Simulation summary

Q: What does r²SCAN give for LaBN [Cmcm]?
A: The mean Bader effective charge QB of La is 1.73 e, the mean Bader effective charge QB of B is 0.33 e and the mean Bader effective charge QB of N is -2.06 e.

Q: What does r²SCAN+rVV10 give for Sn8Sb4Te3 [C2/m]?
A: The mean Bader effective charge QB of Sn is 0.46 e, the mean Bader effective charge QB of Sb is -0.45 e and the mean Bader effective charge QB of Te is -0.63 e.

Q: What does r²SCAN give for CaCrOTe2 [C2/m]?
A: The mean Bader effective charge QB of Ca is 1.53 e, the mean Bader effective charge QB of Cr is 1.18 e, the mean Bader effective charge QB of O is -1.38 e and the mean Bader effective charge QB of Te is -0.66 e.

Q: What does r²SCAN give for Ag2GeTeO6 [P-31c]?
A: The mean Bader effective charge QB of Ag is 0.73 e, the mean Bader effective charge QB of Ge is 2.51 e, the mean Bader effective charge QB of Te is 3.36 e and the mean Bader effective charge QB of O is -1.22 e.

Q: What does r²SCAN+rVV10 give for GeS2Se2Sr2 [Ama2]?
A: The mean Bader effective charge QB of Sr is 1.55 e, the mean Bader effective charge QB of Ge is 1.21 e, the mean Bader effective charge QB of Se is -1.01 e and the mean Bader effective charge QB of S is -1.14 e.

Task: estimate the r²SCAN+rVV10 result for Br6HgRb2Tl2 [C2/m].
Answer: mean Bader effective charge QB of Rb 0.84 e, mean Bader effective charge QB of Tl 0.67 e, mean Bader effective charge QB of Hg 0.78 e and mean Bader effective charge QB of Br -0.63 e

Q: What does r²SCAN give for Al2BaP2 [P21/m]?
A: The mean Bader effective charge QB of Ba is 1.36 e and the mean Bader effective charge QB of P is -2.14 e.

Q: What does r²SCAN give for NaP2S6Y [P-1]?
A: The mean Bader effective charge QB of Na is 0.89 e, the mean Bader effective charge QB of Y is 2.06 e, the mean Bader effective charge QB of P is 1.37 e and the mean Bader effective charge QB of S is -0.95 e.